Simulation summary

Ti5Ru (C2/m, No. 12) by r2SCAN meta-GGA -> magnetic moment per atom 0.00 μ_B/atom
ScB2–Ge(001) interface by r2SCAN meta-GGA -> interfacial energy 1.58 J m⁻²
La6Ag2N (P2_1/c, No. 14) by r2SCAN meta-GGA -> resistivity × MFP, worst axis 42.0 ×10⁻¹⁶ Ω m², current spin polarisation P 5 %
LaPd2Cd3 (P6/mmm), (30-31) surface by DFT (PBEsol) -> vacuum work function 3.77 eV
C20H23N3O6S2 (P1) by r²SCAN+rVV10 -> nearest-neighbour bond length d(C–S) 1.74 Å
Sn2PtSSe5 (P3m1, No. 156), under an applied pressure of 6 GPa by optB88-vdW -> V/N 22.1 Å3/atom
Pt6MgAl (Fm-3m) by HISS -> longitudinal sound velocity vl (polycrystalline) 4.638 km/s, transverse elastic wave velocity in the polycrystal 2.417 km/s, Debye temperature from elastic wave velocities 329.0 K
CdI2-type VI2 (P-3m1) by r²SCAN+U+rVV10 -> per-axis rms displacement of V atoms from equilibrium at 298 K 0.112 Å, per-axis rms displacement of I atoms from equilibrium at 298 K 0.116 Å